DFT results

SrCrFeP₂ (I4̄m2, tetragonal)
functional: HSE
remark: doubtful
G_Hill: 41.23 GPa
Hill Young's modulus E_H: 94.78 GPa
c11: 104.5 GPa
c12: -12.73 GPa
c13: 33.42 GPa
c33: 99.16 GPa

MnFeCo₄Ga₂ (R3̄m, rhombohedral)
functional: r²SCAN
m(Mn): 3.07 μ_B
m(Fe): 2.91 μ_B
m(Ga): -0.07 μ_B